[PBEsol+DMFT] CoPt2Cu4 (Immm): linear specific heat coefficient γ = 86.45 mJ/(mol K²)
[PBEsol+DMFT] TiHf5NiPt (Pmm2): linear specific heat coefficient γ = 28.264 mJ/(mol K²)
[PBEsol+DMFT] VSb2S6 (R3): linear specific heat coefficient γ = 12.870 mJ/(mol K²)
[PBEsol+DMFT] rutile VO2 (P42/mnm), (110) surface, 6.4 Å film: linear specific heat coefficient γ = 26.532 mJ/(mol K²)
[PBEsol+DMFT] Sr2CuS3 (Immm), lattice parameters set to Ba2CuS3 values: linear specific heat coefficient γ = 1.884 mJ/(mol K²)
[PBEsol+DMFT] TaW4Ru (P-3m1): linear specific heat coefficient γ = 14.538 mJ/(mol K²)
[PBEsol+DMFT] DyRuSi3 (I4mm): linear specific heat coefficient γ = 4.575 mJ/(mol K²)
[PBEsol+DMFT] TaCr6Ge6 (P6/mmm): linear specific heat coefficient γ = 40.74 mJ/(mol K²)
[PBEsol+DMFT] Ni3Sb2As2 (P21/c), (010) surface, 6.4 Å film: linear specific heat coefficient γ = 21.035 mJ/(mol K²)
[PBEsol+DMFT] LaY2Co4Ga2 (C2/m), under uniaxial strain of +0.75% in the [001] direction: linear specific heat coefficient γ = 37.917 mJ/(mol K²)
[PBEsol+DMFT] TiMo4Co (C2/m): linear specific heat coefficient γ = 32.652 mJ/(mol K²)
[PBEsol+DMFT] NbMoSe4 (Cmm2): linear specific heat coefficient γ = 9.354 mJ/(mol K²)
[PBEsol+DMFT] Cr3Ge (Pm-3n): linear specific heat coefficient γ = 9.136 mJ/(mol K²)
[PBEsol+DMFT] CoAg7 (Fm-3m), lattice parameters set to CoPd7 values: linear specific heat coefficient γ = 49.376 mJ/(mol K²)
[PBEsol+DMFT] Hf2Ti2C (P-3m1), lattice parameters set to Hf2Ti2O values: linear specific heat coefficient γ = 8.405 mJ/(mol K²)
[PBEsol+DMFT] GdPd2In (Fm-3m), +2% biaxial strain in the (001) plane: linear specific heat coefficient γ = 5.520 mJ/(mol K²)
[PBEsol+DMFT] ZrTiSn (P4/nmm): linear specific heat coefficient γ = 9.684 mJ/(mol K²)
[PBEsol+DMFT] Co2Ni2InSnSb2 (Pmm2): linear specific heat coefficient γ = 16.080 mJ/(mol K²)
[PBEsol+DMFT] PtNi7 (Cmmm), under biaxial strain of +1.6% in the (001) plane: linear specific heat coefficient γ = 128.48 mJ/(mol K²)
[PBEsol+DMFT] VCu2 (Cmcm): linear specific heat coefficient γ = 16.233 mJ/(mol K²)
[PBEsol+DMFT] SrRhIrGe2 (I-4m2): linear specific heat coefficient γ = 3.150 mJ/(mol K²)
[PBEsol+DMFT] Co5Cu2 (Immm): linear specific heat coefficient γ = 126.00 mJ/(mol K²)
[PBEsol+DMFT] IrRh2Ga3 (P4/mmm): linear specific heat coefficient γ = 5.250 mJ/(mol K²)
[PBEsol+DMFT] NbRuCo4 (F-43m): linear specific heat coefficient γ = 74.88 mJ/(mol K²)